First-principles data

lanthanum monosilicide on top of AlGaN$_{2}$(10$\bar{1}$0) / r2SCAN with HSE06 band edges (remark: this method failed its lab check) / electron barrier height: 1.88 eV / hole barrier height: 2.30 eV